Calculated properties

crystal; space group; theory; result
MgBiSbO6; P42nm; SevenNet-l3i5 (machine-learned potential); "unit cell volume 225.7 Å³; number of atoms in the cell 18"
UTiNi2H6; Amm2; DFT-r2SCAN; "unit cell volume 161.6 Å³; number of atoms in the cell 20"
HgGaAlSiAs4; Pc; r²SCAN+rVV10; "unit cell volume 370.2 Å³; number of formula units Z 2"
Li15CuNi4(PO4)8; P1; r²SCAN+U; unit cell volume (Z = 1) 649.2 Å³
Cd2Si2AsN3; C2; DFT-PBEsol; volume of the unit cell (16 atoms) 226.8 Å³
In4AlN5; R3m; BLYP+D3; "volume of the conventional unit cell (hexagonal axes) 455.5 Å³; number of formula units Z 3"
ScNbSn2F6; Amm2; rVV10; unit cell volume (20 atoms) 329.1 Å³
Sr2CdBi2; Cmc21; DFT-r2SCAN; "volume of the unit cell 714.9 Å³; number of formula units Z 4"
HoNi4Si2; Pnnm; DFT-PBE; "cell volume V 377.7 Å³; number of atoms in the cell 28"
GaScAl2N4; R-3m; DFT-PBEsol; unit cell volume (hexagonal axes, 24 atoms) 223.4 Å³
Sr3N; P63/mcm; rev-vdW-DF2; "unit-cell volume (8 atoms) 288.5 Å³; volume per atom 36.06 Å³"
CsLiO8BrCl; R3m; DFT-HSE06; "volume of the unit cell (hexagonal axes) 598.1 Å³; number of formula units Z 3"
GaBNAs; Pmn21; DFT-PBEsol; "unit cell volume 100.5 Å³; number of atoms in the cell 8"
RuN2; Pnnm; DFT-PBEsol; "volume of the conventional unit cell (6 atoms) 52.69 Å³; volume per atom 8.781 Å³"
Cu3In; P63/mmc; DFT-r2SCAN; "conventional cell volume 111.0 Å³; number of atoms in the cell 8; volume per atom 13.87 Å³"
rock salt BaO; Fm-3m; DFT-r2SCAN; volume of the conventional unit cell (8 atoms) 170.5 Å³
LiSi2P3; Cc; LAK; "cell volume V 458.4 Å³; number of formula units Z 4; volume per atom 19.10 Å³"
WSMoO9; P2/m; DFT-PBEsol; "unit-cell volume (Z = 1) 155.7 Å³; volume per atom 12.98 Å³"
VMo2N3; P-6m2; DFT (LDA); unit cell volume (6 atoms) 55.36 Å³
LuNi4Sb; F-43m; DFT-r2SCAN; "unit-cell volume 337.2 Å³; number of atoms in the cell 24; volume per atom 14.05 Å³"
GdSbO4; P2/c; HSE12s; unit cell volume (12 atoms) 153.6 Å³
BiCoGeO5; Pm; r²SCAN+U+rVV10; "unit cell volume 93.44 Å³; number of atoms in the cell 8"
CuO; P-1; r²SCAN+U+rVV10; cell volume (36 atoms) 367.6 Å³
PrRe2Al2C; P4/mmm; DFT-r2SCAN; "cell volume V 99.06 Å³; number of formula units Z 1"